First-principles data

crystal; space group; theory; RMS atomic displacement (In, a axis, 298 K) [Å]; RMS atomic displacement (In, b axis, 298 K) [Å]; root mean square atomic displacement (In, ∥ c, 298 K) [Å]; RMS atomic displacement (O, a axis, 298 K) [Å]; RMS atomic displacement (O, b axis, 298 K) [Å]; root mean square atomic displacement (O, ∥ c, 298 K) [Å]
BaCo4InO7; P1; r2SCAN+U; 0.075; 0.075; 0.076; 0.117; 0.113; 0.129